Calculated properties

With PET-MAD (a learned potential that was trained on r²SCAN), at its own relaxed structure and not DFT's, we obtain for YRh2 in Fd-3m a volume of the unit cell of 424.8 Å³ and a number of formula units Z of 8.